Simulation summary

When Cr₃Se₄ [R-3] is calculated with MACE-MPA-0 (machine-learned potential), the compression modulus is 21 GPa.
When Pb6Se5Te [P-3m1] is calculated with rMS-RPBEl (remark: doubtful), the conduction-band effective mass is 0.14 mₑ.
When FeTaNbO₆ [Cm] (spiral order, spins rotating in 120° steps) is calculated with PBEsol+U, the computed band gap is 2.36 eV.
We ran DFT (r2SCAN) on K₃PuF₆ [P2₁/c] and found that its energy above the convex hull is 37 meV per atom, its atomisation energy per atom is 4.52 eV/atom, its mass per unit volume is 4.06 g/cm^3 and its ΔH_f (incl. SOC) is -3.403 eV/atom.
We ran DFT (r2SCAN) on Cu2Si [Immm] and found that its Cu 3d PDOS per atom integrated over occupied states is 9.7, its normalized first moment of the occupied Cu 3d projected density of states about E_F is -3.93 eV, its Si 3p PDOS per atom integrated over occupied states is 3.2 and its normalized first moment of the occupied Si 3p projected density of states about E_F is -4.82 eV.
When Ti₅Mo₃ [P4/mmm] (uniaxial strain ∥ [001]: -0.75%) is calculated with EAM (force field), the volume is 16.7 A^3/atom.
We ran DFT (r2SCAN) on Sr₃Cu₄Si₄ [Immm] and found that its smallest silicon–silicon separation d_min is 2.39 Å, its first-neighbor distance r(Cu–Si) is 2.41 Å and its first-neighbor distance r(Sr–Cu) is 3.17 Å.
When La2ZnSe4 [Fd-3m] is calculated with r2SCAN+rVV10, the rms atomic displacement of lanthanum per Cartesian direction at 298 K is 0.118 Å, the rms atomic displacement of zinc per Cartesian direction at 298 K is 0.119 Å and the rms atomic displacement of selenium per Cartesian direction at 298 K is 0.119 Å.
We ran DFT (r2SCAN) on Sr3AgPtO6 [R-3c] and found that its electric field gradient V_zz at Ag is -4.74 ×10²¹ V/m², its Ag-site field-gradient asymmetry parameter is 0.03, its electric field gradient V_zz at Sr is -4.37 ×10²¹ V/m², its Sr-site field-gradient asymmetry parameter is 0.15, its magnitude of C_Q(Sr) is 32.2 MHz and its position of the highest-frequency peak in the strontium NQR spectrum is 5.36 MHz.
We ran DFT (r2SCAN) on Zn₃Ga₂Al₃ [Immm] and found that its absorption cross section per unit volume of a small sphere in water from 400 to 700 nm is 3.2 μm²/μm³ and its absorption cross section per unit volume of a small sphere in water from 700 to 1350 nm is 1.2 μm²/μm³.
We ran DFT-PBEsol on Sc₄AlN₅ [I4/m] (remark: without LO-TO splitting) and found that its highest Γ-point phonon frequency is 593 1/cm.
When Sr₂IrSbN [P4/mmm] is calculated with r2SCAN+rVV10, the N 2p PDOS per atom integrated over occupied states is 4.2 and the normalized first moment of the occupied N 2p projected density of states about E_F is -4.88 eV.